Formula, Symmetry, Functional, Result
ScSeS, P-1, HSE, calculated smallest direct gap 2.052 eV
Ta2Se9, C2/c, HSE, calculated band gap 1.1 eV
3R delafossite YCuO₂, -, r²SCAN, mean Bader basin volume (Y) 12.7 Å³; mean Bader basin volume (Cu) 19.3 Å³; mean Bader basin volume (O) 14.6 Å³
Al3 Cu12 Ge1, P4/mmm, r²SCAN, "electrons per atom (filled shells, Ge 4p) 3.4; band centre from the Fermi level (filled shells, Ge 4p) -4.25 eV"
C₁₁H₁₄ClNOS, P2₁, r2SCAN+rVV10, field gradient Vzz (O) 13.5 ×10²¹ V/m²; field gradient's asymmetry (O) 0.37; quadrupole coupling size (O) 8.38 MHz; highest NQR line (O) 2.45 MHz; field gradient Vzz (N) -7.41 ×10²¹ V/m²; field gradient's asymmetry (N) 0.26
S1 Zr1, P-62m, OFR2, density of states within about 0.2 eV of the Fermi level 0.309 states/eV per atom
post-aragonite SrCO3, Pmmn, r²SCAN, calculated least direct gap 5.46 eV
Mg2 Ni3 O8, C2/m, r2SCAN+U, "electrons per atom (filled shells, Ni 3d) 7.9; band centre from the valence band top (filled shells, Ni 3d) -3.85 eV; electrons per atom (filled shells, O 2p) 5.0; band centre from the valence band top (filled shells, O 2p) -2.92 eV"